| Formula | Space group | System | Method | Result | observed |
|---|---|---|---|---|---|
| tetragonal CaNiPdSi$_{2}$ | I$\bar{4}$m2 | - | DFT-PBEsol | lowest optical phonon at the zone centre (negative if imaginary) 136.0 cm⁻¹ | - |
| La2ZnPtO6 | R-3 | - | DFT-PBEsol | lowest optical phonon at the zone centre (negative if imaginary) 40.85 cm⁻¹ | - |
| orthorhombic In$_{3}$AlNSb$_{3}$ | Amm2 | under +1.5% shear between [010] and [001] | DFT-r2SCAN | lowest optical phonon at the zone centre (negative if imaginary) 37.49 cm⁻¹ | - |
| tetragonal Nb$_{8}$Cr | I4/mmm | - | DFT-r2SCAN | lowest optical phonon at the zone centre (negative if imaginary) 109.0 cm⁻¹ | - |
| B4N2PAs | R3m | +0.8% uniaxial strain along [11-20] | SevenNet-l3i5 (machine-learned potential) | lowest optical phonon at the zone centre (negative if imaginary) 136.9 cm⁻¹ | - |
| monoclinic ordered In$_{0.5}$Ga$_{0.25}$Al$_{0.25}$P | Pm | -3% axial strain along [010] at fixed cross-section | PET-OMAD-S (machine-learned potential) | lowest optical phonon at the zone centre (negative if imaginary) 44.41 cm⁻¹ | - |
| TiAl2Si2 | P-3m1 | - | DFT-PBEsol | lowest optical phonon at the zone centre (negative if imaginary) 160.3 cm⁻¹ | - |
| trigonal Zn$_{2}$Al$_{2}$Se$_{5}$ | P$\bar{3}$m1 | - | HSE06+D3 | lowest optical phonon at the zone centre (negative if imaginary) -62.71 cm⁻¹ | - |
| coesite (silica) | C2/c | -0.5% equibiaxial strain in (010) | DFT-r2SCAN | lowest optical phonon at the zone centre (negative if imaginary) 81.80 cm⁻¹; mean electronic relative permittivity 2.544; long-wavelength refractive index (mean over directions) 1.595 | unstrained SiO2 (coesite, C2/c): refractive index 1.59 (mean of principal indices); unstrained SiO2 (α-quartz, P3121): electronic permittivity 2.4 |
| Lu2Si2O7 | C2/m | -1.5% biaxial strain in the (100) plane | DFT-PBEsol | lowest optical phonon at the zone centre (negative if imaginary) 87.72 cm⁻¹; mean electronic relative permittivity 3.347; long-wavelength refractive index (mean over directions) 1.829 | Lu2Si2O7 (C2/m): refractive index 1.74 (Ce-doped) |
| hexagonal SrAg$_{3}$Ga$_{2}$ | P6/mmm | - | PET-OMAD-S (machine-learned potential) | lowest optical phonon at the zone centre (negative if imaginary) 61.42 cm⁻¹ | - |
| orthorhombic SrLaIr$_{4}$Ge$_{4}$ | Cmmm | - | MACE-MPA-0 (machine-learned potential) | lowest optical phonon at the zone centre (negative if imaginary) 63.56 cm⁻¹ | - |
| tetragonal B$_{2}$NP | I$\bar{4}$2d | - | DFT-PBEsol | lowest optical phonon at the zone centre (negative if imaginary) 391.2 cm⁻¹; mean electronic relative permittivity 7.864; mean lattice thermal conductivity at 300 K 213.9 W/(m K); lattice thermal conductivity across the c axis at 300 K 221.7 W/(m K); lattice thermal conductivity along the c axis at 300 K 198.2 W/(m K); mean lattice thermal conductivity at 300 K with a single isotope of each element 230.0 W/(m K) | - |
| orthorhombic CGe$_{2}$Si$_{2}$ | Imm2 | - | DFT-PBEsol | lowest optical phonon at the zone centre (negative if imaginary) 69.16 cm⁻¹ | - |
| MoPt4 | I4/m | - | PET-OMat-S (machine-learned potential) | lowest optical phonon at the zone centre (negative if imaginary) 107.4 cm⁻¹ | - |
| orthorhombic KC | Immm | - | DFT-r2SCAN | lowest optical phonon at the zone centre (negative if imaginary) 115.9 cm⁻¹ | - |